Computed values

Within PBEsol, chalcopyrite AgAlSe2 [I-42d] is found to have a cell volume V (16 atoms) of 385.2 Å³. Within r2SCAN, ZrGe [P63/mmc] is found to have a volume of the unit cell (Z = 2) of 81.47 Å³ and a volume per atom of 20.37 Å³. cubic BaFeO3 was studied in r2SCAN+U, where its cell volume equals 62.15 Å³ and its number of atoms in the cell equals 5. WC-type NbN was studied in r2SCAN, where its unit-cell volume equals 21.72 Å³ and its number of formula units Z equals 1. Within optB88-vdW, Sn3Se4Te2 [P-3m1] is found to have a unit cell volume of 257.9 Å³, a number of formula units Z of 1 and a volume per atom of 28.65 Å³. Within r2SCAN, TiTaGaC [P-6m2] is found to have a unit cell volume (8 atoms) of 110.5 Å³. TaON [C2/m] was studied in r2SCAN+rVV10, where its cell volume V equals 321.1 Å³ and its number of atoms in the cell equals 24. Within SevenNet-0 (machine-learned potential), BaPtSi [P213] is found to have a unit cell volume (Z = 4) of 303.9 Å³ and a volume per atom of 25.33 Å³. Within r2SCAN, RbAuPo [P63/mmc] is found to have a volume of the conventional unit cell of 217.9 Å³ and a number of formula units Z of 2. Within r2SCAN, Ba2(NO3)(OH)3 [P-62m] is found to have a cell volume of 158.9 Å³ and a number of atoms in the cell of 12. HfSnTe2Se2 [C2] was studied in PET-MAD-S 1.6+D3(BJ) (machine-learned potential), where its unit cell volume (12 atoms) equals 415.2 Å³ and its volume per atom equals 34.60 Å³. Within AM05, LaAu2Cu2 [I4/mmm] is found to have a conventional cell volume (10 atoms) of 190.2 Å³ and a volume per atom of 19.02 Å³.